DFT results

[r²SCAN+rVV10, from the Fermi surface] F6 Hg3 O2 Sb1 (space group R3̄m): mean intraband plasma frequency = 2.97 eV
[r²SCAN+rVV10, from the Fermi surface] Pd2 Rh3 (space group R3̄m): mean intraband plasma frequency = 6.98 eV
[r²SCAN, from the Fermi surface] Cs1 Hf2 Si3 Te6 Zr4 (space group C2/m): mean intraband plasma frequency = 2.96 eV
[r²SCAN, from the Fermi surface] In1 Nb1 S2 (space group P6̄m2): mean intraband plasma frequency = 3.13 eV